First-principles data

Compound  Space group  Functional  Result
orthorhombic CoNi3Si8  No. 47  GFN1-xTB (tight binding)  unit cell volume (12 atoms) 174.4 Å³
triclinic C11H10N4O3  No. 2  r2SCAN+rVV10  unit cell volume (56 atoms) 517.4 Å³
hexagonal SSeW  No. 187  r2SCAN+D3(BJ)  unit-cell volume 115.2 Å³; number of formula units Z 2
cubic KLiRbSb  No. 216  r²SCAN  cell volume (Z = 4) 598.0 Å³
cubic PbPd2Sc  No. 225  MS2  unit-cell volume 287.6 Å³; number of formula units Z 4; volume per atom 17.98 Å³
MoReB  P4/mbm  r²SCAN  unit cell volume 141.5 Å³; number of formula units Z 4
orthorhombic Cu4Ge4Y3  No. 71  PET-OMat-S (machine-learned potential)  volume of the unit cell 389.8 Å³; number of formula units Z 2
cubic AsBa2LuO6  No. 225  MACE-MPA-0 (machine-learned potential)  volume of the conventional unit cell (Z = 4) 551.6 Å³
tetragonal Mn4MoV5  No. 123  r²SCAN  cell volume V 122.0 Å³; number of atoms in the cell 10; volume per atom 12.20 Å³
tetragonal CdMoTi2  No. 123  DFT-LDA  conventional cell volume 65.33 Å³; number of atoms in the cell 4; volume per atom 16.33 Å³
monoclinic La2RhZn  No. 10  r²SCAN  volume of the unit cell 100.3 Å³; number of atoms in the cell 4; volume per atom 25.07 Å³
Ni3Fe4Pd2Co3  P321  GGA-PBE  unit cell volume (12 atoms) 144.8 Å³
trigonal Fe7Ir2  No. 164  r²SCAN  unit cell volume (Z = 1) 113.5 Å³
In2Al2P3N  Pmm2  PET-OMat-S+D3(BJ) (machine-learned potential)  conventional cell volume (8 atoms) 158.2 Å³; volume per atom 19.77 Å³
triclinic Mn3O8RuZn2  No. 2  r²SCAN  cell volume V (14 atoms) 150.4 Å³
In2GaN3  Pm  GGA-PBEsol  cell volume 168.5 Å³; number of atoms in the cell 12